r²SCAN+rVV10 predicts that Ni2SiTe4 in P-3m1 has a unit-cell volume of 1381 Å³, a number of atoms in the cell of 63 and a volume per atom of 21.92 Å³. DFT (PBEsol) gives Ag12In3Sn in P4/mmm a unit-cell volume of 285.7 Å³ and a number of atoms in the cell of 16. r2SCAN meta-GGA predicts that Zr3Cu4Sn2 in P-62m has a unit-cell volume of 159.0 Å³ and a number of atoms in the cell of 9. r²SCAN+rVV10 predicts that SnAs2O7 in R-3 has a unit-cell volume (hexagonal axes) of 451.8 Å³, a number of atoms in the cell of 30 and a volume per atom of 15.06 Å³. DFT (PBE) predicts that CoFeF6 in P21/c has a unit-cell volume (Z = 2) of 220.3 Å³ and a volume per atom of 13.77 Å³. r2SCAN meta-GGA predicts that Co4PtAl5 in P4/mmm has a unit-cell volume of 118.9 Å³, a number of atoms in the cell of 10 and a volume per atom of 11.89 Å³. MACE-MPA-0 (machine-learned potential) gives LaScTe in P4/nmm a unit-cell volume of 166.6 Å³, a number of formula units Z of 2 and a volume per atom of 27.76 Å³. PET-OMat-S (machine-learned potential) gives MgZnO2 in Pmmn a unit-cell volume of 79.44 Å³ and a number of formula units Z of 2. DFT (PBEsol) gives Ca2Co3O8 in C2/m a unit-cell volume (26 atoms) of 284.6 Å³. DFT (PBE) gives GeTiO4 in Cmmm a unit-cell volume (Z = 2) of 123.0 Å³. r2SCAN meta-GGA predicts that LiTiSi in P6_3/mmc has a unit-cell volume of 88.56 Å³ and a number of atoms in the cell of 6. DFT (PBEsol) gives In3B2P2Sb3 in R3m a unit-cell volume (hexagonal axes) of 721.2 Å³ and a number of formula units Z of 3. DFT-LDA gives AlB7As8 in Imm2 a unit-cell volume (32 atoms) of 589.2 Å³. DFT (PBE) predicts that RuNbO4 in Cmmm has a unit-cell volume (Z = 2) of 137.5 Å³ and a volume per atom of 11.45 Å³. MEAM (force field) predicts that MnFe3Ni12 in P4/mmm has a unit-cell volume of 179.9 Å³ and a number of atoms in the cell of 16. DFT (PBEsol) predicts that LaP5 in P2_1/m (remark: doubtful: this method may have relaxed the cell to another structure than the given one) has a unit-cell volume (12 atoms) of 237.2 Å³ and a volume per atom of 19.77 Å³.